P1 Ru1 Sr1 Zn1 (P4/nmm), V_Sr^× defect, 32-atom cell by DFT (r2SCAN) -> density of states within about 0.4 eV of the Fermi level 0.435 states/eV per atom
La3 O1 Sn1 (Pm-3m) by WC -> density of states within about 0.4 eV of the Fermi level 0.887 states/eV per atom
Ag3 La4 Pd1 (P4/mmm), Li_Ag defect (14-fold site), 1 in 12 by r2SCAN+D3(BJ)-ATM+SOC -> density of states within about 0.4 eV of the Fermi level 0.915 states/eV per atom
Al3 Co1 Cu3 Ni2 Zn3 (Cmm2) by AM05 -> density of states within about 0.4 eV of the Fermi level 0.439 states/eV per atom